## Sr<sub>2</sub>CuSi (strontium copper silicide) in Amm2
PBEsol results
density of states within about 0.2 eV of the Fermi level: 0.574 states/eV per atom
mean Fermi velocity: 3.508 10⁵ m/s
shear modulus (Hill average): 20.03 GPa
Young's modulus (Hill average): 51.10 GPa
Drude plasma energy (mean over directions): 2.966 eV
resistivity times mean free path, ρλ (mean over directions): 22.60 10⁻¹⁶ Ω m²

## Au2ZnSnTe4 in I-42m
r²SCAN+D3(BJ)-ATM results
density of states within about 0.2 eV of the Fermi level: 0.112 states/eV per atom

## BaIn<sub>6</sub>Pb<sub>2</sub> intermetallic in P4/mmm
LDA results
density of states within about 0.2 eV of the Fermi level: 0.538 states/eV per atom

## Sc<sub>3</sub>NiZn<sub>2</sub> intermetallic in P-3m1
PBEsol results
density of states within about 0.2 eV of the Fermi level: 0.698 states/eV per atom

## Mg6CuZn in I4/mmm, (100) surface, 8.8 Å film
HISS results
remark: doubtful
density of states within about 0.2 eV of the Fermi level: 0.300 states/eV per atom

## A15 V3Sn in Pm-3n, -0.5% biaxial strain in the (111) plane
r²SCAN results
remark: doubtful: the average over energy may be far from the value at the Fermi level itself, and can even change the other way
density of states within about 0.2 eV of the Fermi level: 1.419 states/eV per atom

## NbMo<sub>2</sub>Pt intermetallic in Ama2, (110) surface, slab thickness = 10.2 Å
r²SCAN+SOC results
density of states within about 0.2 eV of the Fermi level: 0.913 states/eV per atom

## C40 Al<sub>2</sub>W, at 2 GPa
SG4 results
density of states within about 0.2 eV of the Fermi level: 0.728 states/eV per atom

## FeIrSi<sub>2</sub> (iron iridium silicide) in P4/mmm
PBEsol results
density of states within about 0.2 eV of the Fermi level: 0.428 states/eV per atom
mean Fermi velocity: 5.266 10⁵ m/s
shear modulus (Hill average): 93.23 GPa
Young's modulus (Hill average): 249.8 GPa
elastic constant C11: 348.9 GPa
elastic constant C12: 205.9 GPa

## Ti3VC2Si2 in Pm
AM05 results
remark: doubtful: the average over energy may be far from the value at the Fermi level itself, and can even change the other way
density of states within about 0.2 eV of the Fermi level: 0.567 states/eV per atom

## Nb<sub>8</sub>Ag intermetallic in I4/mmm, (001)-plane biaxial strain: -1%
r²SCAN results
density of states within about 0.2 eV of the Fermi level: 0.923 states/eV per atom
energy relative to the unstrained cell: 2.658 meV/atom
mean in-plane stress, positive in tension: -2.485 GPa

## cubic MoBaO<sub>3</sub>, ε<sub>biax</sub> = +3.6% in the (001) plane, all other strains zero
HSE06 results
density of states within about 0.2 eV of the Fermi level: 0.360 states/eV per atom
energy relative to the unstrained cell: 38.75 meV/atom
mean in-plane stress, positive in tension: 12.35 GPa